We ran HSE06 + SOC on conduction electrons in InAgGeSe4 (I-4) and found that its (PF/τ)_max (300 K) is 1.8 ×10¹⁰ W/(m K² s), its (PF/τ)_max (600 K) is 5.7 ×10¹⁰ W/(m K² s) and its (PF/τ)_max (900 K) is 14 ×10¹⁰ W/(m K² s). When holes in rock-salt KCl (Fm-3m) is calculated with HSE06 + SOC, the (PF/τ)_max (300 K) is 13 ×10¹⁰ W/(m K² s), the (PF/τ)_max (600 K) is 32 ×10¹⁰ W/(m K² s) and the (PF/τ)_max (900 K) is 40 ×10¹⁰ W/(m K² s). We ran r2SCAN + SOC on mobile holes (h⁺) in MoK2O2S2 (C2/c) and found that its (PF/τ)_max (300 K) is 12 ×10¹⁰ W/(m K² s), its (PF/τ)_max (600 K) is 21 ×10¹⁰ W/(m K² s) and its (PF/τ)_max (900 K) is 24 ×10¹⁰ W/(m K² s). When mobile holes (h⁺) in SnAlCuS4 (Imma) is calculated with r2SCAN + SOC (remark: The undoped crystal's own electrons and holes change the coefficient by 10 μV/K or more up to 10¹⁸ per cm³ at 600 K and up to 10¹⁹ at 900 K, and the second set's often at heavier doping and lower temperature too. Those values, of which some even have their sign reversed, hang on the gap, and on giving electrons and holes the same relaxation time. r2SCAN usually makes a gap too narrow. HSE06 gives these bands a gap of 1.46 eV), the (PF/τ)_max (300 K) is 38 ×10¹⁰ W/(m K² s), the (PF/τ)_max (600 K) is 56 ×10¹⁰ W/(m K² s) and the (PF/τ)_max (900 K) is 63 ×10¹⁰ W/(m K² s). We ran HSE06 hybrid DFT on conduction electrons in PrKTe2 (R-3m) and found that its (PF/τ)_max (300 K) is 12 ×10¹⁰ W/(m K² s), its (PF/τ)_max (600 K) is 34 ×10¹⁰ W/(m K² s) and its (PF/τ)_max (900 K) is 61 ×10¹⁰ W/(m K² s). When conduction electrons in ZrBi2CaO6 (R3) is calculated with HSE06 + SOC, the (PF/τ)_max (300 K) is 10 ×10¹⁰ W/(m K² s), the (PF/τ)_max (600 K) is 20 ×10¹⁰ W/(m K² s) and the (PF/τ)_max (900 K) is 25 ×10¹⁰ W/(m K² s). When mobile holes (h⁺) in SnIn2Te (I-42d) is calculated with r2SCAN + SOC (remark: The undoped crystal's own electrons and holes change the coefficient by 10 μV/K or more up to 10¹⁹ per cm³ at 300 K, up to 10¹⁹ at 600 K and up to 10²⁰ at 900 K, and the second set's often at heavier doping and lower temperature too. Those values, of which some even have their sign reversed, hang on the gap, and on giving electrons and holes the same relaxation time. r2SCAN usually makes a gap too narrow. HSE06 gives these bands a gap of 0.19 eV), the (PF/τ)_max (300 K) is 5.6 ×10¹⁰ W/(m K² s), the (PF/τ)_max (600 K) is 19 ×10¹⁰ W/(m K² s) and the (PF/τ)_max (900 K) is 34 ×10¹⁰ W/(m K² s). We ran r2SCAN + SOC on mobile holes (h⁺) in tetragonal Ti3Bi4O12 and found that its (PF/τ)_max (300 K) is 3.6 ×10¹⁰ W/(m K² s), its (PF/τ)_max (600 K) is 7.3 ×10¹⁰ W/(m K² s) and its (PF/τ)_max (900 K) is 11 ×10¹⁰ W/(m K² s). We ran r2SCAN + SOC on electrons in Y2ZnS4 (Fd-3m) and found that its (PF/τ)_max (300 K) is 2.1 ×10¹⁰ W/(m K² s), its (PF/τ)_max (600 K) is 5.7 ×10¹⁰ W/(m K² s) and its (PF/τ)_max (900 K) is 10 ×10¹⁰ W/(m K² s). We ran HSE06 + SOC on mobile holes (h⁺) in KYB4H16 (Cmcm) and found that its (PF/τ)_max (300 K) is 8.6 ×10¹⁰ W/(m K² s). We ran HSE06 + SOC on conduction electrons in Bi2Ni2HfMg (I-42d) and found that its (PF/τ)_max (300 K) is 23 ×10¹⁰ W/(m K² s), its (PF/τ)_max (600 K) is 54 ×10¹⁰ W/(m K² s) and its (PF/τ)_max (900 K) is 82 ×10¹⁰ W/(m K² s). When mobile holes (h⁺) in Pb3GeO5 (P21) is calculated with HSE06 + SOC, the (PF/τ)_max (300 K) is 7.2 ×10¹⁰ W/(m K² s), the (PF/τ)_max (600 K) is 16 ×10¹⁰ W/(m K² s) and the (PF/τ)_max (900 K) is 21 ×10¹⁰ W/(m K² s). We ran r2SCAN + SOC on mobile holes (h⁺) in defect chalcopyrite Ga2CdTe4 and found that its maximum PF/τ at 300 K with a Seebeck coefficient of at least 100 μV/K in magnitude is 6.1 ×10¹⁰ W/(m K² s). When mobile holes (h⁺) in ZnCu2GeSe2S2 (Pmn21) is calculated with HSE06 + SOC, the maximum PF/τ at 300 K with a Seebeck coefficient of at least 100 μV/K in magnitude is 4.0 ×10¹⁰ W/(m K² s) and the maximum PF/τ at 600 K with a Seebeck coefficient of at least 100 μV/K in magnitude is 21 ×10¹⁰ W/(m K² s). We ran r2SCAN + SOC on conduction electrons in Sb2Se3 (Fdd2) (remark: The undoped crystal's own electrons and holes change the coefficient by 10 μV/K or more up to 10¹⁹ per cm³ at 600 K and up to 10²⁰ at 900 K, and the second set's often at heavier doping and lower temperature too. Those values hang on the gap, and on giving electrons and holes the same relaxation time. r2SCAN usually makes a gap too narrow. HSE06 gives these bands a gap of 0.39 eV) and found that its (PF/τ)_max (300 K) is 11 ×10¹⁰ W/(m K² s), its (PF/τ)_max (600 K) is 35 ×10¹⁰ W/(m K² s) and its (PF/τ)_max (900 K) is 61 ×10¹⁰ W/(m K² s). When mobile holes (h⁺) in dehydroxylated pyrophyllite (Al2Si4O11) (P-1) is calculated with r2SCAN + SOC (remark: The holes are so heavy that they may hop rather than move in bands, which the calculation assumes), the (PF/τ)_max (300 K) is 4.6 ×10¹⁰ W/(m K² s), the (PF/τ)_max (600 K) is 3.8 ×10¹⁰ W/(m K² s) and the (PF/τ)_max (900 K) is 2.8 ×10¹⁰ W/(m K² s). We ran r2SCAN + SOC on conduction electrons in HfIn2S3 (P21/m) (remark: The undoped crystal's own electrons and holes change the coefficient by 10 μV/K or more up to 10¹⁹ per cm³ at 300 K, up to 10²⁰ at 600 K and up to 10²⁰ at 900 K, and the second set's often at heavier doping and lower temperature too. Those values hang on the gap, and on giving electrons and holes the same relaxation time. r2SCAN usually makes a gap too narrow. HSE06 gives these bands a gap of 0.11 eV) and found that its (PF/τ)_max (300 K) is 9.2 ×10¹⁰ W/(m K² s), its (PF/τ)_max (600 K) is 28 ×10¹⁰ W/(m K² s) and its (PF/τ)_max (900 K) is 45 ×10¹⁰ W/(m K² s). When conduction electrons in HfSc2Ag2S6 (P-31m) is calculated with r2SCAN + SOC (remark: The undoped crystal's own electrons and holes change the coefficient by 10 μV/K or more up to 10¹⁸ per cm³ at 900 K, and the second set's often at heavier doping and lower temperature too. Those values hang on the gap, and on giving electrons and holes the same relaxation time. r2SCAN usually makes a gap too narrow. HSE06 gives these bands a gap of 1.82 eV), the (PF/τ)_max (300 K) is 13 ×10¹⁰ W/(m K² s), the (PF/τ)_max (600 K) is 34 ×10¹⁰ W/(m K² s) and the (PF/τ)_max (900 K) is 56 ×10¹⁰ W/(m K² s). When mobile holes (h⁺) in BaGeTeO6 (P-31c) is calculated with HSE06 + SOC, the (PF/τ)_max (300 K) is 18 ×10¹⁰ W/(m K² s), the (PF/τ)_max (600 K) is 19 ×10¹⁰ W/(m K² s) and the (PF/τ)_max (900 K) is 18 ×10¹⁰ W/(m K² s). When conduction electrons in zavaritskite (BiOF) is calculated with HSE06 + SOC, the maximum PF/τ at 900 K with a Seebeck coefficient of at least 100 μV/K in magnitude is 17 ×10¹⁰ W/(m K² s). When conduction electrons in InI (Cmcm) is calculated with r2SCAN + SOC, the (PF/τ)_max (300 K) is 12 ×10¹⁰ W/(m K² s), the (PF/τ)_max (600 K) is 41 ×10¹⁰ W/(m K² s) and the (PF/τ)_max (900 K) is 75 ×10¹⁰ W/(m K² s). When mobile holes (h⁺) in In2Pd2O7 (Fd-3m) is calculated with r2SCAN + SOC, the (PF/τ)_max (300 K) is 20 ×10¹⁰ W/(m K² s), the (PF/τ)_max (600 K) is 44 ×10¹⁰ W/(m K² s) and the (PF/τ)_max (900 K) is 54 ×10¹⁰ W/(m K² s). When conduction electrons in 6H-perovskite CaBa3Sb2O9 is calculated with HSE06 + SOC, the (PF/τ)_max (300 K) is 2.7 ×10¹⁰ W/(m K² s), the (PF/τ)_max (600 K) is 7.4 ×10¹⁰ W/(m K² s) and the (PF/τ)_max (900 K) is 12 ×10¹⁰ W/(m K² s). When conduction electrons in Ta2Mg2O7 (P-1) is calculated with HSE06 + SOC, the maximum PF/τ at 300 K with a Seebeck coefficient of at least 100 μV/K in magnitude is 12 ×10¹⁰ W/(m K² s). When conduction electrons in kesterite-type ZnAg2GeSe4 is calculated with r2SCAN + SOC (remark: The undoped crystal's own electrons and holes change the coefficient by 10 μV/K or more up to 10¹⁸ per cm³ at 900 K, and the second set's often at heavier doping and lower temperature too. Those values hang on the gap, and on giving electrons and holes the same relaxation time. r2SCAN usually makes a gap too narrow. HSE06 gives these bands a gap of 1.23 eV), the (PF/τ)_max (300 K) is 1.2 ×10¹⁰ W/(m K² s), the (PF/τ)_max (600 K) is 3.2 ×10¹⁰ W/(m K² s) and the (PF/τ)_max (900 K) is 7.8 ×10¹⁰ W/(m K² s). We ran HSE06 + SOC on holes in ZrO2 (P42/nmc) and found that its (PF/τ)_max (300 K) is 54 ×10¹⁰ W/(m K² s), its (PF/τ)_max (600 K) is 95 ×10¹⁰ W/(m K² s) and its (PF/τ)_max (900 K) is 120 ×10¹⁰ W/(m K² s). We ran r2SCAN + SOC on mobile holes (h⁺) in AgLa3GeS7 (P63) and found that its (PF/τ)_max (300 K) is 7.5 ×10¹⁰ W/(m K² s), its (PF/τ)_max (600 K) is 12 ×10¹⁰ W/(m K² s) and its (PF/τ)_max (900 K) is 14 ×10¹⁰ W/(m K² s). When mobile holes (h⁺) in Ir2Ba3H12 (P-3m1) is calculated with r2SCAN + SOC (remark: The holes are so heavy that they may hop rather than move in bands, which the calculation assumes), the (PF/τ)_max (300 K) is 4.5 ×10¹⁰ W/(m K² s), the (PF/τ)_max (600 K) is 3.8 ×10¹⁰ W/(m K² s) and the (PF/τ)_max (900 K) is 2.9 ×10¹⁰ W/(m K² s). We ran r2SCAN + SOC on conduction electrons in thortveitite-type V2Cd2O7 and found that its (PF/τ)_max (300 K) is 12 ×10¹⁰ W/(m K² s), its (PF/τ)_max (600 K) is 27 ×10¹⁰ W/(m K² s) and its (PF/τ)_max (900 K) is 32 ×10¹⁰ W/(m K² s). We ran HSE06 + SOC on holes in Cu2CdGeTe2S2 (Fmm2) and found that its (PF/τ)_max (300 K) is 16 ×10¹⁰ W/(m K² s), its (PF/τ)_max (600 K) is 42 ×10¹⁰ W/(m K² s) and its (PF/τ)_max (900 K) is 63 ×10¹⁰ W/(m K² s). When holes in CuGaOS (P21/c) is calculated with HSE06 + SOC, the (PF/τ)_max (300 K) is 23 ×10¹⁰ W/(m K² s), the (PF/τ)_max (600 K) is 46 ×10¹⁰ W/(m K² s) and the (PF/τ)_max (900 K) is 62 ×10¹⁰ W/(m K² s). We ran HSE06 + SOC on conduction electrons in C40 MoSi2 and found that its (PF/τ)_max (300 K) is 7.8 ×10¹⁰ W/(m K² s), its (PF/τ)_max (600 K) is 19 ×10¹⁰ W/(m K² s) and its (PF/τ)_max (900 K) is 38 ×10¹⁰ W/(m K² s).